crystal & space group & functional & CV at 50 K [J/(mol K)] & CV at 100 K [J/(mol K)] & CV at 200 K [J/(mol K)] & CV at 298 K [J/(mol K)] & CV at 600 K [J/(mol K)] & CV at 1000 K [J/(mol K)] \\
\hline
O4 Sn1 Zr1 & Cmmm, No. 65 & r2SCAN & 13.2 & 42.6 & 88.8 & 113.4 & 138.6 & 145.2 \\
double perovskite Ca₂InTaO₆ & - & r2SCAN & 29 & 86 & 161 & 198 & 234 & 243 \\
LaAgSb2 & P4/nmm & r2SCAN+rVV10 & 52.4 & 82.8 & 95.2 & 97.6 & 99.2 & 99.6 \\
Cd1 Cl2 O1 Pb1 & P2₁/c, No. 14 & r2SCAN & 49.5 & 81.0 & 106.0 & 115.0 & 122.0 & 123.5 \\
MnTi(PO4)2 & P21/m & r2SCAN+U & 24 & 74 & 149 & 194 & 259 & 283 \\
Ca6 H1 N1 Sn2 & Fm3̄m, No. 225 & r2SCAN & 70 & 139 & 195 & 217 & 239 & 246 \\
yttrium heptatantalate (YTa₇O₁₉) & P6̄c2, No. 188 & r2SCAN & 81 & 211 & 400 & 502 & 616 & 651 \\
F2 Li1 Rb1 & C2/c, No. 15 & r2SCAN & 26.8 & 50.4 & 74.4 & 85.2 & 95.6 & 98.0 \\
3R-molybdenum ditelluride (MoTe2) & - & r2SCAN+rVV10 & 23.7 & 48.9 & 66.3 & 70.8 & 73.8 & 74.4 \\
barium hexafluorostannate (BaSnF₆) & R3̄, No. 148 & r2SCAN & 46.4 & 96.8 & 147.2 & 170.4 & 191.2 & 196.0 \\
As2 Mg1 O8 Sn1 & C2/m, No. 12 & r2SCAN & 26 & 82 & 166 & 212 & 269 & 288 \\
Ca5 S1 Se4 & Immm, No. 71 & r2SCAN+rVV10 & 65 & 160 & 220 & 236 & 246 & 248 \\
β-K2SO4-type Cs2SeO4 & Pnma & r2SCAN & 69.3 & 96.6 & 123.9 & 140.0 & 162.4 & 169.4 \\
KNiAl₂(PO₄)₃·2H₂O & C2/c, No. 15 & r2SCAN+U & 55 & 142 & 278 & 368 & 500 & 558 \\
Ga4 Ge1 Sb2 Se1 & I4̄2m, No. 121 & r2SCAN+rVV10 & 68.8 & 132.8 & 176.8 & 188.8 & 196.8 & 198.4 \\
Ba1 F10 Se2 & C2/c, No. 15 & r2SCAN+rVV10 & 72 & 143 & 231 & 272 & 309 & 318 \\